DFT (LDA) predicts that PbTe [P63/mmc] has a cell volume (4 atoms) of 159.5 Å³ and a volume per atom of 39.88 Å³.
r2SCAN+rVV10 predicts that GaPtSc [#62] has a cell volume of 204.7 Å³, a number of formula units Z of 4 and a volume per atom of 17.06 Å³.
PBE+D3(BJ) predicts that Re2S3Se [P3m1] has a cell volume (6 atoms) of 104.4 Å³.
SCAN gives tetragonal CaTiO3 [I4/mcm] a cell volume (Z = 4) of 223.8 Å³.
r2SCAN+U predicts that Mn$_3$O$_{10}$Sr$_4$ [#64] has a cell volume of 856.1 Å³ and a number of formula units Z of 4.
PET-MAD-S 1.6+D3(BJ) (machine-learned potential) predicts that Cu2GaAlO4 [P-3m1] has a cell volume of 82.35 Å³ and a number of formula units Z of 1.
MACE-MPA-0+D3(BJ) (machine-learned potential) predicts that AsCaTe$_3$ [#148] has a cell volume (hexagonal axes) of 932.5 Å³ and a number of atoms in the cell of 30.
PET-MAD-S 1.6 (machine-learned potential) gives TaNbMo10 [C2/m] a cell volume of 385.6 Å³ and a number of atoms in the cell of 24.
DFT (PBE) predicts that sodium tetraiodoaluminate [#112] has a cell volume of 637.2 Å³ and a number of atoms in the cell of 12.
SevenNet-0 (machine-learned potential) predicts that lithium cuprate [#44] has a cell volume of 106.9 Å³ and a number of formula units Z of 2.
r2SCAN+rVV10 predicts that AlHTe [#58] has a cell volume of 273.1 Å³ and a number of atoms in the cell of 12.
PET-OMat-S (machine-learned potential) predicts that Cu$_2$GaNiSc$_4$ [#166] has a cell volume (hexagonal axes, 24 atoms) of 414.4 Å³.
hybrid DFT (HSE06) gives ferric arsenate [#65] a cell volume of 117.2 Å³ and a number of formula units Z of 2.
DFT (r2SCAN) gives cubic Pb2ScTaO6 [Fm-3m] a cell volume of 538.0 Å³ and a number of atoms in the cell of 40.
r2SCAN+rVV10 predicts that BaUCuAs3 [Cmcm] has a cell volume of 597.4 Å³ and a number of atoms in the cell of 24.
DFT (r2SCAN) predicts that Au$_4$CaMg$_2$ [#71] has a cell volume (Z = 2) of 285.3 Å³.